Simulation summary

compound	symmetry	theory	shear modulus [GPa]	Young's modulus [GPa]
Cs2Se3	Cmc2_1	r2SCAN+rVV10	8	19
BaZn2SnSb	P4/nmm	r2SCAN meta-GGA	18	48